rock-salt HgPo (311) surface by r2SCAN -> vacuum work function 4.65 eV
Ag3 Ir1 Sc4 (space group P4/mmm, No. 123) by r2SCAN -> Sc–Ir nearest-neighbor distance 2.81 angstrom, Sc–Ag nearest-neighbor distance 2.93 angstrom
Ge1 Se2 Y3 (space group P-3m1, No. 164) by r2SCAN -> plasma frequency 3.86 eV, square root of the mean-square Fermi velocity 6.96 ×10⁵ m/s, ρ0 × λ 23.4 ×10⁻¹⁶ Ω m², minimum plasma energy ħω_p 3.59 eV, maximum Drude plasma frequency 3.99 eV, resistivity–mean free path product along the best axis 22.1 ×10⁻¹⁶ Ω m²
a-SiAlOxNy (Si:Al = 95:5, O:N = 50:50) by r²SCAN+rVV10 (remark: a learned potential made the glass) -> average Born effective charge of Al 2.83 e, average Born effective charge of N -2.22 e, average Born effective charge of O -1.87 e, average Born effective charge of Si 3.25 e